amorphous Si<sub>2</sub>N<sub>2</sub>O, point defect Sn<sub>Si</sub>, mean over sites, Fermi level at the valence band's top, against grey Sn and Si | r2SCAN meta-GGA (remark: the same calculation in HSE06 failed its lab check in oxides; a learned potential made the glass) | formation energy (charge +1): 3.88 eV | formation energy (charge 0): 3.80 eV | formation energy (charge -1): 6.33 eV | formation energy (charge -2): 8.71 eV
amorphous La2Hf2O7, interstitial H, mean over sites, Fermi level at the valence band's top, against H2 molecules | r2SCAN meta-GGA (remark: the same calculation in HSE06 failed its lab check; a learned potential made the glass) | formation energy (charge +1): -2.36 eV | formation energy (charge 0): 1.43 eV | formation energy (charge -1): 3.26 eV